Computed values

## PbHg₂S₂Se (space group P3m1)
PBE results
conventional cell volume: 187.6 Å³
number of formula units Z: 1

## NaAlS₂ (space group I4̄2d)
r2SCAN+rVV10 results
unit cell volume (Z = 4): 353.8 Å³
volume per atom: 22.11 Å³

## Ti₃NbMoGa₃ (space group P4mm)
HSE12s results
conventional cell volume: 128.0 Å³
number of formula units Z: 1

## GdZn₈In₁₄AlSn₈Sb₃₂ (space group P4̄)
r2SCAN+rVV10 results
cell volume V (64 atoms): 2108 Å³
volume per atom: 32.93 Å³

## Be₂Cd₃S₃Te₂ (space group R3m)
HSE06 results
unit cell volume (hexagonal axes, 30 atoms): 729.3 Å³
volume per atom: 24.31 Å³

## BiIn₂SbTe₆ (space group Pm)
r2SCAN+D3(BJ) results
unit cell volume: 326.6 Å³
number of atoms in the cell: 10

## Ba₄CuO₄ (space group R3̄m)
r2SCAN results
conventional cell volume (hexagonal axes): 1250 Å³
number of atoms in the cell: 54

## InAl₃NSb₃ (space group Pmm2)
SOGGA11 results
conventional cell volume: 192.6 Å³
number of atoms in the cell: 8

## Sb₂OSTe (space group C2/m)
rev-vdW-DF2 results
cell volume V (Z = 4): 492.1 Å³

## LaLuSi₂O₇ (space group C2)
MACE-MPA-0+D3(BJ) (machine-learned potential) results
cell volume V (22 atoms): 294.5 Å³
volume per atom: 13.39 Å³

## cubic CaTiO3 (space group Pm-3m)
r2SCAN results
volume of the unit cell (Z = 1): 57.10 Å³

## rutile NbO₂ (space group P4₂/mnm)
SevenNet-l3i5 (machine-learned potential) results
conventional cell volume (Z = 2): 73.41 Å³

## ScSiGe (space group Cmcm)
PBEsol results
volume of the conventional unit cell: 205.8 Å³
number of atoms in the cell: 12

## K2MnFeC6N6 (space group Fm-3m)
SevenNet-0 (machine-learned potential) results
unit-cell volume: 1006 Å³
number of atoms in the cell: 64

## AgCd2AlS4 (space group I-42m)
r2SCAN+rVV10+SOC results
unit cell volume: 367.0 Å³
number of formula units Z: 2

## BaCaHf2O6 (space group P4/mmm)
MACE-MPA-0 (machine-learned potential) results
unit cell volume: 143.2 Å³
number of formula units Z: 1
volume per atom: 14.32 Å³